Computed values

CaCu2Sn2 (C2/m) | DFT-r2SCAN | crystal density 6.36 g/cm3 | formation energy ΔEcp relative to the most competing phases -12 meV atom⁻¹ | cohesive energy Ec 3.62 eV per atom | density of states at the Fermi level 0.34 per eV per atom
InBiO4 (Cmmm), +1.5% biaxial strain in the (001) plane | DFT-r2SCAN | lattice parameter a 6.897 Å | b-axis length 7.158 Å | lattice constant c 3.311 Å | crystal density 7.880 g/cm3 | average distance from each atom to its closest neighbor 2.114 Å | shortest center-to-vertex distance in the O coordination polyhedron 2.083 Å
Zn2CoLa (Cmcm) | DFT-r2SCAN | resistivity–mean free path product along the worst axis 37.6 ×10⁻¹⁶ Ω m²
Pt3Ni4V (I4/mmm) | DFT-r2SCAN | NN Ni–Pt separation 2.55 Å | NN V–Ni separation 2.55 Å